Calculated properties

r2SCAN predicts that monoclinic La2C2S (C2/c) has an absorptive part of the interband relative permittivity at 3 eV of 2.1 and an absorptive part of the interband relative permittivity at 5 eV of 3.4.